Simulation summary

formula & symmetry & theory & K$_0$ [GPa] \\
\hline
Sc$_4$PdGa$_3$ & P4/mmm, #123 & r²SCAN & 92 \\
Al2Ga3P4As & R3m & PET-OMAD-S (machine-learned potential) & 77 \\
IrIn6 & P4/mmm & PET-OMAD-S (machine-learned potential) & 62 \\
Sr$_4$Pt$_2$Cu & R$\bar{3}$m, #166 & r²SCAN & 40 \\
LaSc$_3$Te$_6$ & P2$_1$/m, #11 & r²SCAN+rVV10 & 54 \\
Rb$_2$CdO$_2$ & Pbcn, #60 & r²SCAN & 43 \\
RaLaV$_2$O$_6$ & P4/nmm, #129 & r²SCAN+U & 167 \\
Ca3MgAl8 & R3m & r²SCAN & 62 \\